First-principles data

[a photodiode's simulation (drift-diffusion, with HSE06's gap and AMSET on r²SCAN's bands)] ZnAl2GeN4 (Pmn21, No. 31), wavelength: 193, thickness: 2000, diameter: 80, bias: 5, gap: HSE06, bands: semilocal: photodetector bandwidth = 13.76 GHz, QE at 193 nm = 100 %, bandwidth-efficiency product = 13.76 GHz, photodiode saturation current density = 1393.1 A/cm²
[a photodiode's simulation (drift-diffusion, with HSE06's gap and AMSET on r²SCAN's bands)] Ba2ThO4 (Pbam): photodetector bandwidth = 1.36 GHz, bandwidth-efficiency product = 0.83 GHz, photodiode saturation current density = 831.9 A/cm², QE at 266 nm = 61 %